Computed values

MgLa₂O₄ (I4/mmm) by r2SCAN shifted to the HSE06 gap => long-wavelength index of refraction 2.05, ion-clamped dielectric constant 4.19, 589 nm refractive index 2.09, long-wavelength Δn 0.098, birefringence Δn at 589 nm 0.103, Vd 37
C₈H₅FO₄ (P2₁/m) by r2SCAN+rVV10 shifted to the HSE06 gap => long-wavelength index of refraction 1.75, ion-clamped dielectric constant 3.08, 589 nm refractive index 1.81, long-wavelength Δn 0.443, birefringence Δn at 589 nm 0.498, Vd 18
MgNiVO₉P₂ (Pnma) by r2SCAN+U shifted to the HSE06 gap => long-wavelength index of refraction 1.78, ion-clamped dielectric constant 3.18, 589 nm refractive index 1.82, long-wavelength Δn 0.081, birefringence Δn at 589 nm 0.096, Vd 33
Ni₂MnO₅B (Pbam) by r2SCAN+U shifted to the HSE06 gap => long-wavelength index of refraction 2.04, ion-clamped dielectric constant 4.17, 589 nm refractive index 2.12, long-wavelength Δn 0.168, birefringence Δn at 589 nm 0.215, direct absorption onset at α = 1 μm⁻¹ 2.75 eV
RuC₄O₄I₂ (C2/c) by r2SCAN+rVV10 shifted to the HSE06 gap => long-wavelength index of refraction 1.97, ion-clamped dielectric constant 3.88, 589 nm refractive index 2.06, long-wavelength Δn 0.187, birefringence Δn at 589 nm 0.261, Vd 13
PbNa₂KF₈ (P2/m) by r2SCAN shifted to the HSE06 gap => long-wavelength index of refraction 1.43, ion-clamped dielectric constant 2.06, 589 nm refractive index 1.45, long-wavelength Δn 0.123, birefringence Δn at 589 nm 0.143, Vd 37
SnCaLi₂Br₆ (R3) by r2SCAN+rVV10 shifted to the HSE06 gap => long-wavelength index of refraction 2.00, ion-clamped dielectric constant 3.99, 589 nm refractive index 2.08, long-wavelength Δn 0.028, birefringence Δn at 589 nm 0.031, Vd 17
C₁₁H₁₄Cl₂O (P2₁) by r2SCAN+rVV10 shifted to the HSE06 gap => long-wavelength index of refraction 1.68, ion-clamped dielectric constant 2.81, 589 nm refractive index 1.70, long-wavelength Δn 0.122, birefringence Δn at 589 nm 0.135, Vd 39